Computed values

MgZnCo4S8 in F-43m, #216 / r²SCAN / strongest infrared line: 429 cm-1 / strongest infrared line's intensity: 320 km/mol / total infrared intensity: 1168 km/mol / highest polar longitudinal frequency: 431 cm-1
cadmium ferrite (CdFe2O4) / r2SCAN+U and HSE06 / strongest infrared line: 297 cm-1 / strongest infrared line's intensity: 2817 km/mol / total infrared intensity: 5919 km/mol / highest polar longitudinal frequency: 620 cm-1
Fe2OF3 in Amm2, #38 / r2SCAN+U and HSE06 / strongest infrared line: 491 cm-1 / strongest infrared line's intensity: 879 km/mol / total infrared intensity: 2919 km/mol / highest polar longitudinal frequency: 708 cm-1
Mg2Ga2S5 in P-3m1 / r2SCAN+rVV10 and r2SCAN / strongest infrared line: 276 cm-1 / strongest infrared line's intensity: 1802 km/mol / total infrared intensity: 3491 km/mol / highest polar longitudinal frequency: 472 cm-1
PdPS in Pbcn, #60 / r2SCAN+rVV10 and r2SCAN / strongest infrared line: 482 cm-1 / strongest infrared line's intensity: 116 km/mol / total infrared intensity: 497 km/mol / highest polar longitudinal frequency: 491 cm-1
KGaCl4 in Pnna, #52 / r2SCAN+rVV10 and r2SCAN / strongest infrared line: 362 cm-1 / strongest infrared line's intensity: 145 km/mol / total infrared intensity: 682 km/mol / highest polar longitudinal frequency: 397 cm-1
BaCr2O4 in Pmmn, #59 / r2SCAN+U and HSE06 / strongest infrared line: 459 cm-1 / strongest infrared line's intensity: 1501 km/mol / total infrared intensity: 4792 km/mol / highest polar longitudinal frequency: 678 cm-1
Ba3SnS4 in Pmm2, #25 / r2SCAN+rVV10 and r2SCAN / strongest infrared line: 138 cm-1 / strongest infrared line's intensity: 936 km/mol / total infrared intensity: 3671 km/mol / highest polar longitudinal frequency: 262 cm-1
3C-SiC in F-43m, #216 / r²SCAN / strongest infrared line: 799 cm-1 / strongest infrared line's intensity: 2572 km/mol / total infrared intensity: 2572 km/mol / highest polar longitudinal frequency: 979 cm-1; vs observed: zone-centre LO phonon 975 cm⁻¹ (cubic, CVD material with residual strain, Raman spectroscopy)
FeGa3 in P42/mnm / r²SCAN / strongest infrared line: 309 cm-1 / strongest infrared line's intensity: 850 km/mol / total infrared intensity: 3567 km/mol / highest polar longitudinal frequency: 380 cm-1
Al2GeSe in I-42d, #122 / r²SCAN / strongest infrared line: 313 cm-1 / strongest infrared line's intensity: 407 km/mol / total infrared intensity: 1394 km/mol / highest polar longitudinal frequency: 414 cm-1
Ag2BeSnSe4 in I-4, #82 / r2SCAN+rVV10 and r2SCAN / strongest infrared line: 468 cm-1 / strongest infrared line's intensity: 898 km/mol / total infrared intensity: 1907 km/mol / highest polar longitudinal frequency: 484 cm-1